Computed values

| Formula | Case | Method | max. power factor/τ (T = 300 K) [×10¹⁰ W/(m K² s)] | max. power factor/τ (T = 600 K) [×10¹⁰ W/(m K² s)] | max. power factor/τ (T = 900 K) [×10¹⁰ W/(m K² s)] |
|---|---|---|---|---|---|
| huntite-type YSc3B4O12 | mobile holes (h⁺) | HSE06+SOC | 8.9 | 17 | 21 |